Calculated properties

Formula & Symmetry & Theory & Cell volume (Z = 2) [Å³] \\
\hline
CdCu$_2$GeS$_2$Se$_2$ & C2, monoclinic & r2SCAN+rVV10 & 337.1 \\